{"compound": "CaZr(PO4)2", "space_group": "C2/m", "method": "r2SCAN meta-GGA", "E_hull [meV/atom]": 42, "cohesive energy (E_coh) [eV/atom]": 6.13, "density [g/cm^3]": 3.38}
{"compound": "Ca2MgS3 (calcium magnesium sulfide)", "space_group": "P-3m1, #164", "method": "r2SCAN meta-GGA", "E_hull [meV/atom]": 26, "cohesive energy (E_coh) [eV/atom]": 4.63, "density [g/cm^3]": 2.62}
{"compound": "Pb2CeS4", "space_group": "Pbam", "method": "r2SCAN+rVV10", "E_hull [meV/atom]": 50, "cohesive energy (E_coh) [eV/atom]": 4.49, "density [g/cm^3]": 6.10, "E_form (SOC) [eV/atom]": -1.151}
{"compound": "CuCoGaO4 (copper cobalt gallium oxide)", "space_group": "Imma, #74", "method": "r2SCAN+U", "E_hull [meV/atom]": 61, "density [g/cm^3]": 5.93}
{"compound": "C12H8ClFN4O7", "space_group": "P-1", "method": "r2SCAN+rVV10", "E_hull [meV/atom]": 522, "cohesive energy (E_coh) [eV/atom]": 4.85, "density [g/cm^3]": 1.83}
{"compound": "RbKIn2Cl8 (rubidium potassium indium chloride)", "space_group": "I-4, #82", "method": "r2SCAN+rVV10", "E_hull [meV/atom]": 29, "cohesive energy (E_coh) [eV/atom]": 3.21, "density [g/cm^3]": 2.93}
{"compound": "SbAsS3", "space_group": "Pnma, #62", "method": "r2SCAN+rVV10", "E_hull [meV/atom]": 36, "cohesive energy (E_coh) [eV/atom]": 3.23, "density [g/cm^3]": 4.11, "E_form (SOC) [eV/atom]": -0.204, "expt.": "SbAsS3 (getchellite, P21/c): density 3.92 g/cm³"}
{"compound": "TlMnO3 (thallium manganese oxide)", "space_group": "C2/c, #15", "method": "r2SCAN+U", "E_hull [meV/atom]": 58, "density [g/cm^3]": 8.72, "E_form (SOC) [eV/atom]": -1.392}
{"compound": "potassium disulfide (K2S2)", "space_group": "P63/mmc, #194", "method": "r2SCAN+rVV10", "E_hull [meV/atom]": 8, "cohesive energy (E_coh) [eV/atom]": 3.11, "density [g/cm^3]": 2.03, "expt.": "K2S2 (Na2O2 type, P-62m): density 1.89 g/cm³ (sample heated to 320 C under N2)"}
{"compound": "LiSnAsF6", "space_group": "P3, #143", "method": "r2SCAN+rVV10", "E_hull [meV/atom]": 106, "cohesive energy (E_coh) [eV/atom]": 4.01, "density [g/cm^3]": 3.93, "E_form (SOC) [eV/atom]": -2.507}
{"compound": "RbZn4As3 (rubidium zinc arsenide)", "space_group": "P4/mmm, #123", "method": "r2SCAN meta-GGA", "E_hull [meV/atom]": 0.0, "cohesive energy (E_coh) [eV/atom]": 2.30, "density [g/cm^3]": 5.29}
{"compound": "NaSrAcCl6 (sodium strontium actinium chloride)", "space_group": "P42nm, #102", "method": "r2SCAN+rVV10", "E_hull [meV/atom]": 110, "cohesive energy (E_coh) [eV/atom]": 4.30, "density [g/cm^3]": 3.17, "E_form (SOC) [eV/atom]": -2.659}